First-principles data

Calculations on BaCaH2N2 [I41md] with RPA@r²SCAN (remark: doubtful: the cell and its end members may not have kept one structure) yield a formation energy referenced to the I4mm phases of BaHN and CaHN of 67.89 meV/atom.